First-principles data

With r2SCAN meta-GGA, we obtain for Hf₃Cu₂ (space group I4/mmm, no. 139) an enthalpy of formation of -0.09 eV/atom. Calculations on Rb₂Na₂CeS₄ (space group C2/m, no. 12) with r2SCAN+rVV10 yield a valence-band separation E_v1 − E_v2 of 0.00 eV. With r2SCAN+U+rVV10, we obtain for K3AgCu2Br8 (space group P-3m1) an average QTAIM atomic volume of K of 23.4 Å³, an average QTAIM atomic volume of Ag of 17.0 Å³, an average QTAIM atomic volume of Cu of 14.8 Å³ and an average QTAIM atomic volume of Br of 38.1 Å³. Calculations on AgS₄ (space group C2/m, no. 12) with r2SCAN+rVV10 yield an interband ε_2 at 3 eV of 3.6 and an interband ε_2 at 5 eV of 5.1. Calculations on Fe2NiPd (space group Cmmm) (on the lattice of Fe2PtPd) with PET-OMat-S (machine-learned potential) yield a frequency of the lowest Γ-point optical mode (negative values denote imaginary frequencies) of 99.31 cm^-1. With r2SCAN+rVV10, we obtain for RbCuUTe₃ (space group Cmcm, no. 63) a per-atom electron population of the occupied Rb(4p) states of 6.0, a Rb 4p-band center vs. VBM (occupied states) of -11.30 eV, a per-atom electron population of the occupied Cu(3d) states of 9.8, a Cu 3d-band center vs. VBM (occupied states) of -2.15 eV, a per-atom electron population of the occupied U(6d) states of 2.5 and a per-atom electron population of the occupied U(5f) states of 3.0. Calculations on KGdMgS₃ (space group P2₁/m, no. 11) with r2SCAN+rVV10 yield a volume per atom of 27.0 A^3/atom. Calculations on the (101̄1) surface plane of LaMg₂Ni₉ (space group R3̄m, no. 166) (terminated by a half-occupied layer of La over Ni) with r2SCAN meta-GGA yield a vacuum work function of 3.24 eV.